{"compound": "C6H13ClN2", "space_group": "Cmc21", "system": "at 3 GPa", "method": "DD-RSH-CAM", "calculated smallest direct gap [eV]": 8.425}
{"compound": "L21 TiCu2Al", "system": "biaxially strained by -1.6% in the (001) plane", "method": "r²SCAN", "remark": "without LO-TO splitting", "highest zone-center phonon frequency [cm⁻¹]": 311}
{"compound": "Ba2RhPd3Bi4", "space_group": "P-4m2", "method": "r2SCAN+rVV10", "states at the Fermi level per eV per atom of its element (Ba 5d)": 0.53, "states at the Fermi level per eV per atom of its element (Rh 4d)": 1.10, "states at the Fermi level per eV per atom of its element (Pd 4d)": 0.31, "states at the Fermi level per eV per atom of its element (Bi 6s)": 0.044, "states at the Fermi level per eV per atom of its element (Bi 6p)": 0.56}
{"compound": "La2SiO4Se", "space_group": "Pbcm", "system": "holes", "method": "r2SCAN + SOC", "highest power factor over relaxation time (300 K) [×10¹⁰ W/(m K² s)]": 21, "highest power factor over relaxation time (600 K) [×10¹⁰ W/(m K² s)]": 36, "highest power factor over relaxation time (900 K) [×10¹⁰ W/(m K² s)]": 45}